First-principles data

Formula  Space group  Method  Result
GePSc$_{4}$Se$_{2}$  P2/m  MACE-MPA-0 (machine-learned potential)  unit-cell volume (Z = 1) 161.9 Å³
Ni2In3Sn  Fmm2  r2SCAN+rVV10  unit-cell volume (Z = 4) 436.1 Å³